DFT results

PBE predicts that NbN (Fm-3m) has a unit-cell volume (Z = 4) of 88.31 Å³ and a volume per atom of 11.04 Å³.

HSE06 gives Zr2NbMo5 (C2/m) a volume of the unit cell (16 atoms) of 271.3 Å³.

PBEsol predicts that rock salt CuCl has a cell volume of 125.3 Å³, a number of formula units Z of 4 and a volume per atom of 15.67 Å³.

PBEsol gives ZrPt7Si8 (Pm) a unit cell volume of 245.6 Å³ and a number of atoms in the cell of 16.

r2SCAN+rVV10 predicts that Sr2GeSe4 (P2_1) has a volume of the conventional unit cell (Z = 2) of 397.3 Å³ and a volume per atom of 28.38 Å³.

PBEsol predicts that α-WO3 (P4/nmm) has a cell volume of 111.2 Å³, a number of formula units Z of 2 and a volume per atom of 13.90 Å³.

SevenNet-0 (machine-learned potential) gives CaNiZn4 (P-6m2) a unit-cell volume (6 atoms) of 100.9 Å³.

r2SCAN+rVV10 gives C16H14CoN8 (P2_1/c) a cell volume V (Z = 2) of 816.7 Å³.

r2SCAN+rVV10 gives Ge2SSe (Amm2) a volume of the unit cell of 170.8 Å³, a number of atoms in the cell of 8 and a volume per atom of 21.36 Å³.

LDA predicts that B2CS (I-42d) has a conventional cell volume of 136.3 Å³ and a number of formula units Z of 4.

TM gives wurtzite HgTe (P6_3mc) a unit cell volume of 139.2 Å³ and a number of atoms in the cell of 4.

SevenNet-0 (machine-learned potential) gives Mg2Cd5Se2Te5 (R3m) a cell volume (hexagonal axes, 42 atoms) of 1415 Å³.

SevenNet-l3i5 (machine-learned potential) predicts that hcp Ni has a volume of the unit cell of 21.64 Å³, a number of atoms in the cell of 2 and a volume per atom of 10.82 Å³.

LDA gives Mo3Ni (Pm-3m) a conventional cell volume of 54.72 Å³, a number of atoms in the cell of 4 and a volume per atom of 13.68 Å³.

r2SCAN+D3(BJ)-ATM gives MoP (P-6m2) a volume of the conventional unit cell (2 atoms) of 28.56 Å³ and a volume per atom of 14.28 Å³.

WC predicts that K2NiF4-type Ba2ZrO4 has a unit cell volume of 234.2 Å³ and a number of formula units Z of 2.